First-principles data

- Y$_2$Pd$_3$AgGe$_4$ (space group P$\bar{4}$m2, No. 115): DFT-r2SCAN resistivity–mean free path product along the worst axis 16.4 ×10⁻¹⁶ Ω m²
- BaLa$_2$Ru (space group R3m, No. 160): DFT-r2SCAN resistivity–mean free path product along the worst axis 76.4 ×10⁻¹⁶ Ω m²